DFT results

ZrRuNiSi2 (space group I-4m2) / PET-OMat-S (machine-learned potential) / cell volume V (Z = 2): 147.1 Å³ / volume per atom: 14.71 Å³
γ-cuprous bromide (space group F-43m) / PBE+D3 / cell volume V: 179.9 Å³ / number of formula units Z: 4
Pd2CuSn (space group I4/mmm) / GGA-PBEsol / cell volume V: 120.3 Å³ / number of atoms in the cell: 8
TaNb2CN2 (space group Imm2) / GGA-PBEsol / cell volume V (12 atoms): 128.7 Å³ / volume per atom: 10.72 Å³
GaNb3N6 (space group P-3m1) / r²SCAN / cell volume V: 121.3 Å³ / number of formula units Z: 1 / volume per atom: 12.13 Å³
MoRh2 (space group Cmcm) / r²SCAN / cell volume V (Z = 4): 170.0 Å³
Sc2Se3 (space group P-3m1) / rev-vdW-DF2 / cell volume V (5 atoms): 121.7 Å³ / volume per atom: 24.33 Å³
Ba2Pt6ZnAs (space group C2/m) / r²SCAN / cell volume V: 438.6 Å³ / number of atoms in the cell: 20
Sc4AlN5 (space group R-3m) / MACE-MPA-0 (machine-learned potential) / cell volume V (hexagonal axes): 326.9 Å³ / number of formula units Z: 3
Ti2MoZnC2 (space group P-3m1) / r²SCAN / cell volume V: 147.5 Å³ / number of atoms in the cell: 12 / volume per atom: 12.29 Å³
TaWMoC3 (space group R3) / r2SCAN+SOC / cell volume V (hexagonal axes): 192.9 Å³ / number of formula units Z: 3
InScO3 (space group P63/mmc) / LDA / cell volume V (Z = 2): 124.3 Å³ / volume per atom: 12.43 Å³
sulvanite-type copper niobium sulfide / GGA-PBE / cell volume V: 170.2 Å³ / number of atoms in the cell: 8
BaSeO3 (space group P21/m) / GGA-PBEsol / cell volume V: 170.2 Å³ / number of formula units Z: 2
sinoite (disilicon dinitride oxide) / r²SCAN / cell volume V: 236.8 Å³ / number of atoms in the cell: 20 / volume per atom: 11.84 Å³
NbP (space group Cmcm) / HSEsol / cell volume V: 118.0 Å³ / number of formula units Z: 4
P2Se5 (space group P21/c) / r²SCAN / cell volume V (28 atoms): 814.0 Å³
InAl3As4 (space group Pmm2) / GFN1-xTB (tight binding) / cell volume V: 180.7 Å³ / number of atoms in the cell: 8
Pb2SSe (space group P3m1) / GGA-PBEsol / cell volume V (4 atoms): 132.5 Å³
Li2CuCo2O6 (space group C2/m) / r2SCAN+U / cell volume V: 196.0 Å³ / number of atoms in the cell: 22 / volume per atom: 8.910 Å³
Na12Ag3InCl16 (space group Im-3m) / r2SCAN+rVV10 / cell volume V (Z = 2): 1418 Å³
NaLiMnBr4 (space group I-4) / r²SCAN / cell volume V: 452.4 Å³ / number of atoms in the cell: 14
BaSr5Zr6O18 (space group P-6m2) / HSE / cell volume V (Z = 1): 445.4 Å³
Mg2Zn2S3Se (space group Cmm2) / HSE / cell volume V (16 atoms): 353.3 Å³